First-principles data

Crystal & Space group & Method & Bulk elastic modulus [GPa] \\
\hline
BaHo2NiO5 & Immm, no. 71 & PBE & 136 \\
W2Al3 & I4/mmm & PET-OMAD-S (machine-learned potential) & 158 \\